Calculated properties

AuSbO3 (C2/m), O monovacancy (V(O)), chemical potentials from equilibrium with the compound's decomposition products, position 4i, (x, y, z) = (0.45, 0, 0.68) / r²SCAN with HSE06 band edges (remark: The perfect crystal gains by a distortion that a defect or a carrier set off in another calculation, so it is probably unstable at 0 K, and these numbers are for the undistorted form) / formation energy with Fermi level at valence band top (charge 0): 2.82 eV / formation energy with Fermi level at valence band top (charge -1): 3.61 eV